| Crystal | Space group | Method | Remark | Result | measured |
|---|---|---|---|---|---|
| Al2 Mn1 Ta1 | P4/mmm | r2SCAN | doubtful: it relaxed to a cell whose proportions differ from the given one's by over 8% | elastic constant C12 24.77 GPa; elastic constant C13 84.92 GPa; elastic constant C33 171.7 GPa; elastic constant C44 116.6 GPa; maximum site-projected spin moment 3.231 Bohr magnetons; polycrystalline Poisson's ratio ν (Hill average) 0.244 | - |
| Na1 S1 Se1 Y1 | R3m | PBEsol | - | elastic constant C12 26.81 GPa; elastic constant C13 24.14 GPa; elastic constant C33 63.38 GPa; elastic constant C44 25.04 GPa; polycrystalline Poisson's ratio ν (Hill average) 0.234; longitudinal acoustic velocity (polycrystalline average) 4.609 km s⁻¹ | - |
| Co1 Cu3 | Pm-3m | r2SCAN | - | elastic constant C12 137.2 GPa; elastic constant C44 92.93 GPa; maximum site-projected spin moment 1.791 Bohr magnetons; polycrystalline Poisson's ratio ν (Hill average) 0.327; longitudinal acoustic velocity (polycrystalline average) 5.228 km s⁻¹; speed of sound (shear waves, polycrystal) 2.654 km s⁻¹ | - |
| Cr3Si | Fm-3m | r2SCAN | doubtful | elastic constant C12 74.28 GPa; elastic constant C44 107.9 GPa; maximum site-projected spin moment 2.087 Bohr magnetons; polycrystalline Poisson's ratio ν (Hill average) 0.200; longitudinal acoustic velocity (polycrystalline average) 6.156 km s⁻¹; speed of sound (shear waves, polycrystal) 3.769 km s⁻¹ | Cr3Si (Pm-3n): Poisson's ratio = 0.286 |
| Co1 In1 Ru1 V1 | P4mm | r2SCAN | - | elastic constant C12 116.5 GPa; elastic constant C13 132.7 GPa; elastic constant C33 239.4 GPa; elastic constant C44 97.02 GPa; maximum site-projected spin moment 1.378 Bohr magnetons; polycrystalline Poisson's ratio ν (Hill average) 0.286 | - |
| CsCl-type RhFe | - | PBEsol | - | elastic constant C12 191.8 GPa; elastic constant C44 124.9 GPa; maximum site-projected spin moment 3.104 Bohr magnetons; polycrystalline Poisson's ratio ν (Hill average) 0.330; longitudinal acoustic velocity (polycrystalline average) 5.817 km s⁻¹; speed of sound (shear waves, polycrystal) 2.928 km s⁻¹ | ordered moment = 3.3 μB (CsCl type, for Fe, antiferromagnetic phase, neutron diffraction) |
| ordered Mg0.5Cd0.5Co | P4/mmm | PBEsol | not the ground state | elastic constant C12 116.5 GPa; elastic constant C13 94.62 GPa; elastic constant C33 138.3 GPa; elastic constant C44 78.43 GPa; maximum site-projected spin moment 1.247 Bohr magnetons; polycrystalline Poisson's ratio ν (Hill average) 0.342 | - |